When Ba8In (I4/mmm) is calculated with DFT-r2SCAN, the cell volume V (18 atoms) is 1063 Å³.
We ran rigid-ion Morse (force field) on ordered Zr₀.₅Ti₀.₅O₂ (I4₁/a, No. 88) and found that its cell volume V (24 atoms) is 263.0 Å³.
When sodium yttrium sulfide (NaYS₂) (P3̄m1, No. 164) is calculated with WC, the cell volume V (Z = 1) is 90.30 Å³.
When Hf₃NbN₄ (Pm3̄m, No. 221) is calculated with RPBE, the cell volume V is 93.54 Å³ and the number of atoms in the cell is 8.